Zr₄NiP in P4/mcc by GGA-PBEsol => magnetic moment per formula unit 0.00 μB
Ba₃Al₂Si₄ in P3̄m1 by r²SCAN => magnetic moment per formula unit 0.00 μB
Ba₂HfTiO₆ in P4mm by HSE => magnetic moment per formula unit 0.00 μB
Ta2MoRe in Fm-3m by r²SCAN => magnetic moment per formula unit 0.00 μB
InCr₂O₄ in Fd3̄m by r²SCAN => magnetic moment per formula unit 6.67 μB
Fe₂Ni₈B in Immm by r²SCAN => magnetic moment per formula unit 9.9 μB
Ca₃Ru in Cmcm by r²SCAN => magnetic moment per formula unit 0.00 μB
CoPt2In3 in P-3m1 by MS1 (remark: another spin order may be lower) => magnetic moment per formula unit 1.80 μB
Cs₅Co₂O₇ in Cmcm by r2SCAN+U => magnetic moment per formula unit 0.00 μB
CaCo₂Ga₃ in Cmcm by GGA-PBE => magnetic moment per formula unit 0.00 μB
Fe₃CoSi₄ in R3 by r²SCAN => magnetic moment per formula unit 3.2 μB
Ba₈O₇(O₂) in P4/mbm by r²SCAN => magnetic moment per formula unit 0.00 μB